{"compound": "Li₂Mg₃Si₂", "space_group": "R3m, no. 160", "method": "DFT (r2SCAN)", "calculated minimum direct energy gap [eV]": 0.99}
{"compound": "LuHOSe", "space_group": "P2₁/m, no. 11", "method": "MACE-MPA-0+D3(BJ) (machine-learned potential)", "wavenumber of the lowest-lying optical phonon at the Brillouin zone centre (negative if imaginary) [1/cm]": 65.51}
{"compound": "InTeS", "space_group": "P2₁/c, no. 14", "system": "electron transport", "method": "r2SCAN with spin–orbit coupling", "remark": "The undoped crystal's own electrons and holes change the coefficient by 10 μV/K or more up to 10¹⁹ per cm³ at 300 K, up to 10²⁰ at 600 K and up to 10²⁰ at 900 K, and the second set's often at heavier doping and lower temperature too. Those values, of which some even have their sign reversed, hang on the gap, and on giving electrons and holes the same relaxation time. r2SCAN usually makes a gap too narrow. HSE06 gives these bands a gap of 0.46 eV", "peak relaxation-time-normalized power factor at room temperature [×10¹⁰ W/(m K² s)]": 4.6, "peak relaxation-time-normalized power factor at 600 K [×10¹⁰ W/(m K² s)]": 13, "peak relaxation-time-normalized power factor at 900 K [×10¹⁰ W/(m K² s)]": 21}
{"compound": "C₂₈H₁₆Cu₂FeN₁₂", "space_group": "P1̄, no. 2", "system": "hydrogen vacancy, 2i site at (0.17, 0.49, 0.91), in equilibrium with the host's decomposition products", "method": "r2SCAN+rVV10 with HSE06 band edges", "formation energy in the +1 charge state with the Fermi level at the valence band maximum [eV]": 1.88, "formation energy in the 0 charge state with the Fermi level at the valence band maximum [eV]": 1.91, "formation energy in the -1 charge state with the Fermi level at the valence band maximum [eV]": 3.58}
{"compound": "Pd₃Bi₂Sb₂", "space_group": "C2/m, no. 12", "method": "DFT (r2SCAN)", "V_zz(Bi) [×10²¹ V/m²]": 25.6, "EFG asymmetry (Bi)": 0.24, "Bi NQCC (absolute value) [MHz]": 261, "highest-frequency Bi NQR line [MHz]": 43.3, "V_zz(Sb) [×10²¹ V/m²]": 15.3, "EFG asymmetry (Sb)": 0.93}
{"compound": "Nb₂Ta₂CN₃", "space_group": "P3m1, no. 156", "method": "PET-MAD-S 1.6 (machine-learned potential)", "wavenumber of the lowest-lying optical phonon at the Brillouin zone centre (negative if imaginary) [1/cm]": 95.70}
{"compound": "KAgTiSe3", "space_group": "P21/m", "method": "r2SCAN+rVV10", "mean atomic volume [Å³/atom]": 23.8}
{"compound": "InSiSe₃", "space_group": "P3̄1m, no. 162", "system": "substitutional nitrogen on the selenium site, growth conditions giving the lowest defect formation energy", "method": "r2SCAN+rVV10 with HSE06 band edges", "midgap formation energy [eV]": 3.06}